Formula; Space group; System; Functional; Theoretical direct band gap [eV]
CsYBiH; P3m1; -; SCAN0; 3.339
MgYNO; Pca2_1; using the MgLaNO cell parameters; PBEsol; 2.144
rhombohedral perovskite potassium niobate; -; biaxially strained by +2% in the (0001) plane, cell otherwise fixed; r2SCANh; 4.714
MgZn4Se5; R3m; -; r²SCAN; 1.989
Li4RaSb2; R-3m; -; revTPSS; 1.061
MgHgZnSe3; Imm2; -; HSE06; 1.598
La2GeMoO8; I-4; -; HSE06; 4.209
Rb3TeH; Pm-3m; using the K3TeH cell parameters; RS-DDH; 4.410